r²SCAN gives Mg2Al3B10 (space group P6/mmm) a K_0 of 183 GPa. r²SCAN predicts that ScAsTe (space group P4/nmm) has a bare conduction-electron plasma energy E_p of 5.14 eV, a lowest of the three principal unscreened plasma energies of 2.41 eV, an energy of the lowest plasmon mode of 17.78 eV, a solar absorptance α_s (opaque) of 45 %, a light transmittance τ_v of a 10 nm layer of 28 % and an energy width ΔE of the hyperbolic window of 0.11 eV.